Simulation summary

formula & space group & theory & remark & result \\
\hline
monoclinic Al3Ta2 & C2/m & DFT (PBEsol) & - & volume of the unit cell (10 atoms) 163.2 Å³ \\
trigonal YNaSe2 & P-3m1 & r2SCAN meta-GGA & - & volume of the unit cell 103.8 Å³; number of atoms in the cell 4 \\
tetragonal AlHf4P & I422 & WC & - & volume of the unit cell (Z = 2) 221.8 Å³ \\
trigonal NaYOS & P3m1 & DFT (PBEsol) & - & volume of the unit cell (4 atoms) 99.63 Å³ \\
orthorhombic InScYN3 & Imm2 & DFT (PBEsol) & - & volume of the unit cell (12 atoms) 152.2 Å³ \\
Sc3BPb & Pm-3m & DFT-LDA & - & volume of the unit cell 95.83 Å³; number of atoms in the cell 5 \\
HfTiCN & R3m & DFT (PBEsol) & - & volume of the unit cell (hexagonal axes) 257.6 Å³; number of atoms in the cell 24 \\
Fe11TiO16 & Pnnm & r2SCAN+U & - & volume of the unit cell (56 atoms) 604.8 Å³ \\
monoclinic SnPb & Cm & PET-OMat-S (machine-learned potential) & - & volume of the unit cell 641.9 Å³; number of atoms in the cell 16; volume per atom 40.12 Å³ \\
Ca3Cu9Ga2 & Immm & r2SCAN meta-GGA & - & volume of the unit cell (28 atoms) 479.1 Å³ \\
hexagonal CuY3Mg3Ge2 & P-62m & r2SCAN meta-GGA & - & volume of the unit cell (Z = 1) 193.3 Å³; volume per atom 21.48 Å³ \\
orthorhombic SnBa2O4 & Pnma & r2SCAN meta-GGA & - & volume of the unit cell 531.4 Å³; number of formula units Z 4 \\
orthorhombic Nb2ZrN3 & Immm & DFT (PBEsol) & - & volume of the unit cell (12 atoms) 131.1 Å³ \\
Sc4GaN5 & R-3m & DFT (PBEsol) & - & volume of the unit cell (hexagonal axes) 323.6 Å³; number of atoms in the cell 30 \\
CuAu-ordered AlGaAs2 & P-4m2 & SevenNet-l3i5 (machine-learned potential) & - & volume of the unit cell (4 atoms) 95.18 Å³; volume per atom 23.80 Å³ \\
monoclinic NiMg3O4 & P2/c & r2SCAN+U & - & volume of the unit cell 147.8 Å³; number of atoms in the cell 16 \\
tetragonal Ru4U2Y3 & I4/mmm & r2SCAN meta-GGA & - & volume of the unit cell (18 atoms) 355.1 Å³ \\
monoclinic ScInN2 & Cm & r2SCAN meta-GGA & - & volume of the unit cell 238.6 Å³; number of atoms in the cell 16; volume per atom 14.91 Å³ \\
tetragonal AgMgSr & P4/nmm & vdW-DF3-opt2 & - & volume of the unit cell 167.2 Å³; number of atoms in the cell 6 \\
triclinic TiNa2CsCl6 & P1 & r2SCAN+U+rVV10 & - & volume of the unit cell 268.6 Å³; number of atoms in the cell 10 \\
trigonal BiSeI & P3m1 & HSE06+D3 & - & volume of the unit cell 97.14 Å³; number of atoms in the cell 3; volume per atom 32.38 Å³ \\
trigonal AlGaNP & P3m1 & MACE-MPA-0+D3(BJ) (machine-learned potential) & - & volume of the unit cell 61.19 Å³; number of formula units Z 1 \\
SnCs2I6 double perovskite & - & HSE06 hybrid DFT & - & volume of the unit cell (36 atoms) 1710 Å³; volume per atom 47.49 Å³ \\
rhombohedral Al2In5P7 & R3m & r2SCAN meta-GGA & - & volume of the unit cell (hexagonal axes, 42 atoms) 1016 Å³ \\
YCuP2 & Fmm2 & r2SCAN meta-GGA & - & volume of the unit cell (32 atoms) 544.3 Å³ \\
monoclinic SrGe5Te6 & C2/m & HSE06 hybrid DFT & - & volume of the unit cell (Z = 2) 690.8 Å³ \\
monoclinic V12O19 & P2 & r2SCAN meta-GGA & - & volume of the unit cell (Z = 1) 336.3 Å³ \\
tetragonal MoCrO6 & P4/n & r2SCAN meta-GGA & doubtful: it relaxed to a cell whose proportions differ from the given one's by over 8% & volume of the unit cell 211.5 Å³; number of formula units Z 2; volume per atom 13.22 Å³ \\
trigonal Sn4CuPd3 & P-3m1 & PET-OMat-S (machine-learned potential) & - & volume of the unit cell (Z = 1) 162.9 Å³ \\
tetragonal ZrCo2Si2 & I4/mmm & DFT (PBE) & - & volume of the unit cell 135.4 Å³; number of atoms in the cell 10; volume per atom 13.54 Å³ \\
orthorhombic Sb2Se5 & Fdd2 & DFT (PBEsol) & - & volume of the unit cell 2143 Å³; number of formula units Z 8 \\
rock-salt GeS & Fm-3m & r2SCAN meta-GGA & - & volume of the unit cell 156.4 Å³; number of atoms in the cell 8 \\